{"compound": "NiTaO4", "space_group": "I-4m2, #119", "method": "HISS", "remark": "doubtful: a missing or small moment may come from starting with too little spin, or none", "unit cell volume [Å³]": 134.6, "number of atoms in the cell": 12, "volume per atom [Å³]": 11.21}
{"compound": "B2CS", "space_group": "I-42d, #122", "method": "HSE", "unit cell volume [Å³]": 139.2, "number of atoms in the cell": 16}
{"compound": "Na2YScS4", "space_group": "P2/m", "method": "GGA-PBEsol", "unit cell volume (Z = 1) [Å³]": 167.1}
{"compound": "Pd8Al", "space_group": "I4/mmm, #139", "method": "r²SCAN", "unit cell volume (Z = 2) [Å³]": 264.8}
{"compound": "Mn3Co6Ga2Si", "space_group": "I4/mmm, #139", "method": "GGA-PBEsol", "unit cell volume [Å³]": 264.4, "number of atoms in the cell": 24, "volume per atom [Å³]": 11.02}
{"compound": "W2MoHfSi5", "space_group": "Cm, #8", "method": "PET-MAD-S 1.6 (machine-learned potential)", "unit cell volume (Z = 2) [Å³]": 262.1}
{"compound": "WS3 (tungsten trisulfide)", "space_group": "Pm-3m, #221", "method": "r²SCAN", "unit cell volume [Å³]": 101.3, "number of atoms in the cell": 4, "volume per atom [Å³]": 25.34}
{"compound": "Sr4RhCl3", "space_group": "P2/c", "method": "r2SCAN+rVV10", "unit cell volume (Z = 2) [Å³]": 488.5}
{"compound": "La2AgF8", "space_group": "C2/m", "method": "PET-MAD-S 1.6 (machine-learned potential)", "unit cell volume (Z = 2) [Å³]": 364.3}
{"compound": "HfTi3O8", "space_group": "Immm, #71", "method": "LDA+U", "unit cell volume [Å³]": 258.1, "number of atoms in the cell": 24}
{"compound": "AgInS2 (silver indium sulfide)", "space_group": "P-4m2, #115", "method": "SOGGA", "unit cell volume [Å³]": 94.04, "number of formula units Z": 1}
{"compound": "Cs2BiCl3F2", "space_group": "Cmcm, #63", "method": "r2SCAN+rVV10", "unit cell volume (Z = 4) [Å³]": 893.8, "volume per atom [Å³]": 27.93}
{"compound": "Ca2RhIrGe4", "space_group": "Amm2", "method": "r²SCAN", "unit cell volume [Å³]": 304.2, "number of atoms in the cell": 16}
{"compound": "AgHfIrS4", "space_group": "Imma", "method": "r2SCAN+rVV10", "unit cell volume (Z = 4) [Å³]": 555.0}
{"compound": "NaLiHfZr3N6", "space_group": "P3112", "method": "GGA-PBEsol", "unit cell volume [Å³]": 423.7, "number of atoms in the cell": 36}
{"compound": "Na4Al3Si3O13", "space_group": "C2", "method": "r²SCAN", "unit cell volume (Z = 2) [Å³]": 662.9}
{"compound": "VB3", "space_group": "R-3m", "method": "DFT-LDA", "unit cell volume (hexagonal axes, 24 atoms) [Å³]": 193.5}
{"compound": "La2LiCuSi2", "space_group": "P-6m2, #187", "method": "GGA-PBEsol", "unit cell volume (Z = 1) [Å³]": 128.3, "volume per atom [Å³]": 21.39}
{"compound": "Mg3As2 (magnesium arsenide)", "space_group": "Pn-3m, #224", "method": "GGA-PBEsol", "unit cell volume (Z = 2) [Å³]": 233.8}
{"compound": "HfPt4Se9Te", "space_group": "P3m1", "method": "GFN1-xTB (tight binding)", "remark": "doubtful: it relaxed to a cell whose proportions differ from the given one's by over 8%", "unit cell volume [Å³]": 299.5, "number of atoms in the cell": 15, "volume per atom [Å³]": 19.97}
{"compound": "LiNiO2", "space_group": "Cc", "method": "r2SCAN+U", "unit cell volume (16 atoms) [Å³]": 135.7}
{"compound": "rock-salt strontium sulfide", "space_group": "Fm-3m, #225", "method": "PET-MAD-S 1.6+D3(BJ) (machine-learned potential)", "unit cell volume (Z = 4) [Å³]": 217.7}
{"compound": "CdHg3S4", "space_group": "P-43m, #215", "method": "Stillinger-Weber (force field)", "unit cell volume [Å³]": 200.4, "number of atoms in the cell": 8, "volume per atom [Å³]": 25.06}
{"compound": "ScYN2", "space_group": "P4/mmm, #123", "method": "GGA-PBEsol", "unit cell volume (4 atoms) [Å³]": 51.38}
{"compound": "Hf6GeAs2", "space_group": "P3, #143", "method": "r²SCAN", "unit cell volume (18 atoms) [Å³]": 343.3}
{"compound": "AgRe8Te8Se8Cl31", "space_group": "P1, #1", "method": "HSE06+D3", "unit cell volume [Å³]": 1476, "number of formula units Z": 1, "volume per atom [Å³]": 26.36}
{"compound": "PtSbS", "space_group": "P213, #198", "method": "DFT-LDA", "unit cell volume (12 atoms) [Å³]": 230.8}
{"compound": "Zn2STe", "space_group": "P-4m2", "method": "PET-OMat-S (machine-learned potential)", "unit cell volume [Å³]": 98.73, "number of atoms in the cell": 4, "volume per atom [Å³]": 24.68}
{"compound": "Co4Pt5Ni4", "space_group": "I4/m, #87", "method": "GGA-PBEsol", "unit cell volume (26 atoms) [Å³]": 321.9}
{"compound": "MgSnN2 (magnesium tin nitride)", "space_group": "P3m1, #156", "method": "SCAN", "unit cell volume [Å³]": 56.02, "number of atoms in the cell": 4, "volume per atom [Å³]": 14.01}
{"compound": "Sr2FeCuSn4", "space_group": "Amm2, #38", "method": "r²SCAN", "unit cell volume (Z = 2) [Å³]": 413.4, "volume per atom [Å³]": 25.84}
{"compound": "NbRu5Al4", "space_group": "P4/mmm, #123", "method": "DFT-LDA", "unit cell volume (10 atoms) [Å³]": 135.3, "volume per atom [Å³]": 13.53}